Computed values

TcAgF6 (space group R-3) by r2SCAN meta-GGA → ρ 4.63 g/cm³
film of cubic Ir(111) on rhombohedral GaGeTe(0001) by r²SCAN+rVV10 → minimum interfacial distance 2.63 angstrom, interface dipole 1.35 eV